Calculated properties

Calculations on Re(0001) on ZnF2(100) (rutile structure) with r2SCAN+rVV10 with HSE06 band edges (remark: the interface didn't stay intact) yield a Schottky barrier to the conduction band of 1.98 eV. With r2SCAN with hybrid band edges, we obtain for the interface between Ti$_2$Y$_2$O$_7$ and Ge (remark: a learned potential made the glass; this method failed its lab check) an electron barrier from Ge into Ti$_2$Y$_2$O$_7$ of 1.847 eV and a hole barrier from Ge into Ti$_2$Y$_2$O$_7$ of 2.757 eV. Calculations on orthorhombic ZrGeTe$_4$ (010) with a hexagonal PtSn (10$\bar{1}$0) overlayer with r2SCAN+rVV10 with HSE06 band edges (remark: this method failed a lab check: a barrier's change between two metals on one substrate) yield a Schottky barrier to the conduction band of 0.35 eV and a Schottky barrier to the valence band of 0.29 eV. Calculations on C-type Dy$_2$O$_3$ (110) with a hexagonal Ho (0001) overlayer, lattice match 2 with r2SCAN+rVV10 with HSE06 band edges (remark: this method failed a lab check: a barrier's change between two metals on one substrate; 4f levels left out) yield a Schottky barrier to the conduction band of 0.776 eV and a Schottky barrier to the valence band of 4.72 eV. Calculations on a film of Sr on CdTe (110) with r2SCAN with HSE06 band edges (remark: this method failed a lab check: a barrier's change between two contacts on one III–V crystal; this method failed a lab check: a barrier's change between two nitrides or other such compounds on Si or Ge) yield a Schottky barrier to the conduction band of -0.202 eV and a Schottky barrier to the valence band of 1.45 eV. With r2SCAN+rVV10 with HSE06 band edges, we obtain for tetragonal ScVO$_4$ (101) with a cubic TiIr$_3$ (110) overlayer (remark: this method failed a lab check: a barrier's change between two metals on one substrate) a Schottky barrier to the conduction band of 0.38 eV and a Schottky barrier to the valence band of 3.76 eV. Calculations on cubic BAs (111)B with a tetragonal TaAs (101) overlayer, lattice match 3 with r2SCAN+rVV10 with HSE06 band edges (remark: this method failed a lab check: a barrier's change between two metals on one substrate) yield a Schottky barrier to the conduction band of 1.10 eV and a Schottky barrier to the valence band of 0.650 eV. Calculations on a film of Pd$_2$Si on AlGaSb$_2$ (110) with r2SCAN with HSE06 band edges (remark: this method failed a lab check: a barrier's change between two contacts on one III–V crystal; this method failed a lab check: a barrier's change between two nitrides or other such compounds on Si or Ge) yield a Schottky barrier to the conduction band of 0.49 eV and a Schottky barrier to the valence band of 0.36 eV. With r2SCAN+rVV10 with HSE06 band edges, we obtain for Pnma IrSi(101) on Pnma SnS(100) (remark: this method failed a lab check: a barrier's change between two metals on one substrate) a Schottky barrier to the conduction band of 0.67 eV and a Schottky barrier to the valence band of 0.56 eV. Calculations on a film of IrGa on GaN (0001) with r2SCAN with HSE06 band edges (remark: this method failed its lab check) yield a Schottky barrier to the conduction band of 0.22 eV and a Schottky barrier to the valence band of 2.93 eV. Calculations on orthorhombic Rh$_2$S$_3$ (100) with a tetragonal Ni$_3$P (100) overlayer with r2SCAN+rVV10 with HSE06 band edges (remark: this method failed a lab check: a barrier's change between two metals on one substrate) yield a Schottky barrier to the conduction band of 0.65 eV and a Schottky barrier to the valence band of 0.49 eV. With r2SCAN+rVV10 with HSE06 band edges, we obtain for Ni (111) on top of ZnAl$_2$O$_4$ (001) (spinel structure) a Schottky barrier to the conduction band of 2.44 eV. With r2SCAN+rVV10 with HSE06 band edges, we obtain for W (110) on top of TeO$_2$ (101) (paratellurite structure) a Schottky barrier to the conduction band of 1.84 eV. With r²SCAN, we obtain for W substituting for Ti at the TiSi(101)/Si(001) interface (1.69×10¹⁴ atoms/cm²) (remark: an idealized interface; this method failed its lab check) a Φ$_{Bn}$ of 0.36 eV and a p-type Schottky barrier height of 0.42 eV. With r2SCAN+rVV10 with HSE06 band edges, we obtain for monoclinic CaGa$_4$O$_7$ (20$\bar{1}$) with a tetragonal Ta$_2$Ni (110) overlayer (remark: this method failed a lab check: a barrier's change between two metals on one substrate) a Schottky barrier to the conduction band of 0.49 eV and a Schottky barrier to the valence band of 4.00 eV. Calculations on CoAl (110) on top of Sr-terminated SrZrO$_3$ (101) (orthorhombic perovskite structure) with r2SCAN+rVV10 with HSE06 band edges yield a Schottky barrier to the conduction band of 1.45 eV. Calculations on apatite Ca$_5$P$_3$O$_{12}$F (11$\bar{2}$0) with a trigonal Ni$_2$In$_3$ (10$\bar{1}$0) overlayer with r2SCAN+rVV10 with HSE06 band edges (remark: this method failed a lab check: a barrier's change between two metals on one substrate) yield a Schottky barrier to the conduction band of 3.38 eV and a Schottky barrier to the valence band of 4.16 eV. With r2SCAN+rVV10 with HSE06 band edges, we obtain for P-3m1 Ni2In3(01-11) on I4/mmm Ca4Bi2O(001) (remark: this method failed a lab check: a barrier's change between two metals on one substrate) a Schottky barrier to the conduction band of 0.883 eV and a Schottky barrier to the valence band of 0.0403 eV. Calculations on rhombohedral CsGeI$_3$ (11$\bar{2}$0) with a fcc Cu (110) overlayer with r2SCAN+rVV10 with HSE06 band edges (remark: this method failed a lab check: a barrier's change between two metals on one substrate) yield a Schottky barrier to the conduction band of 1.40 eV and a Schottky barrier to the valence band of -0.335 eV. With r2SCAN+rVV10 with HSE06 band edges, we obtain for single-layer MoSSe (S side down) contacted by IrO$_2$ (110) (remark: this method failed a lab check: a barrier's change between two contacts, against spectra) a Schottky barrier to the conduction band of 1.168 eV and a Schottky barrier to the valence band of 0.78 eV. With r2SCAN+rVV10 with HSE06 band edges, we obtain for cubic CaTe (100) with a cubic TiW (100) [bcc (100)] overlayer (remark: this method failed a lab check: a barrier's change between two metals on one substrate) a Schottky barrier to the conduction band of 0.06 eV and a Schottky barrier to the valence band of 1.96 eV. With r2SCAN with hybrid band edges, we obtain for the interface between Al$_{0.9}$Mg$_{0.1}$O$_{1.45}$ and single-layer MoSe$_2$ (remark: a learned potential made the glass; this method failed its lab check) an electron barrier from MoSe$_2$ into Al$_{0.9}$Mg$_{0.1}$O$_{1.45}$ of 1.892 eV and a hole barrier from MoSe$_2$ into Al$_{0.9}$Mg$_{0.1}$O$_{1.45}$ of 3.392 eV. With r2SCAN with HSE06 band edges, we obtain for GdSi on InAlP2(001) (remark: this method failed a lab check: a barrier's change between two contacts on one III–V crystal; this method failed a lab check: a barrier's change between two nitrides or other such compounds on Si or Ge; 4f levels left out) a Schottky barrier to the conduction band of 1.08 eV and a Schottky barrier to the valence band of 1.15 eV. With r2SCAN+rVV10 with HSE06 band edges, we obtain for wurtz-stannite AgCd$_2$GaS$_4$ (100) with a tetragonal Ta$_2$Se (001) overlayer (remark: this method failed a lab check: a barrier's change between two metals on one substrate) a Schottky barrier to the conduction band of -0.02 eV and a Schottky barrier to the valence band of 2.24 eV.